First-principles data

r2SCAN gives V5Fe4Co (P4/mmm) a states at the Fermi level of 0.84 per eV per atom.